{"formula": "cubic ZrMnNi4", "sg": "No. 216", "xc": "r²SCAN", "closest Ni–Ni contact distance [Å]": 2.37, "d_NN(Mn–Ni) [Å]": 2.79, "d_NN(Zr–Ni) [Å]": 2.80}
{"formula": "trigonal Mg6AgZn2", "sg": "No. 164", "xc": "r²SCAN", "ε_2^inter(3 eV)": 5.2, "ε_2^inter(5 eV)": 0.90}
{"formula": "4H silicon carbide (0001)A covered by titanium (0001) [P6_3/mmc], coincidence cell 3", "xc": "r2SCAN+rVV10 with HSE06 band edges", "remark": "this method failed a lab check: a barrier's change between two metals on one substrate", "n-type Schottky barrier height [eV]": 1.06, "p-type Schottky barrier height [eV]": 2.08}
{"formula": "N-Nb2O5", "sg": "No. 12", "case": "-3.6% biaxial strain in the (001) plane", "xc": "DFT-LDA", "calculated E_g (direct) [eV]": 2.185, "experimental value": "unstrained Nb2O5 (orthorhombic, Pbam): band gap 3.5 eV"}
{"formula": "Co4Ir3", "sg": "P-1", "xc": "r²SCAN", "mean Co Bader volume [Å^3]": 10.0, "mean Ir Bader volume [Å^3]": 16.3}
{"formula": "barytocalcite BaCa(CO3)2", "case": "terbium substitutional on calcium (TbCa)", "xc": "r2SCAN with HSE06 band edges", "0–0 transition energy for hole capture starting from charge state -1 [eV]": 4.77, "relaxation energy E_rel (hole capture, initial charge -1) [eV]": 1.83, "⟨ħω⟩ (h⁺ capture, initial q = -1) [meV]": 95, "classical NMP hole-capture barrier (initial charge state -1) [eV]": 1.18, "PL peak position for radiative hole capture by the -1 charge state [eV]": 2.94, "free-to-bound emission linewidth at 300 K (hole capture in charge state -1) [eV]": 1.01}
{"formula": "rhombohedral SrIn2As2O7", "sg": "No. 155", "xc": "r²SCAN", "magnitude of C_Q(In) [MHz]": 159, "highest ν_NQR(In) [MHz]": 26.6, "V_zz(As) [×10²¹ V/m²]": -24.5, "asymmetry parameter η of the As EFG tensor": 0.00, "magnitude of C_Q(As) [MHz]": 185, "highest ν_NQR(As) [MHz]": 92.3}
{"formula": "hexagonal Mg3MoN4", "sg": "No. 187", "xc": "DD-RSH-CAM with spin-orbit coupling", "calculated band gap [eV]": 0.62}